First-principles data

crystal; symmetry; functional; heat capacity C_p at 300 K [J/(mol K)]; specific heat capacity at 300 K [J/g·K]; electronic specific heat C_el [J/(mol K)]
WC-type MoN; P-6m2; r2SCAN meta-GGA; 42.0; 0.382; 0.8